DFT results

## P-3m1 SrMg₂Sb₂(10-11) on Pnma CaTiO₃(001)
r2SCAN+rVV10 results
work of separation: 0.812 J/m²
shortest distance across: 1.98 Å
interface dipole: 0.368 eV